Computed values

Within DFT-HSE06, monoclinic BiSbTe2O7 (space group C2) is found to have a unit-cell volume of 380.4 Å³ and a number of formula units Z of 2.
hexagonal TaCoIr (space group P6_3/mmc) was studied in r2SCAN+rVV10, where its unit-cell volume equals 81.99 Å³ and its number of atoms in the cell equals 6.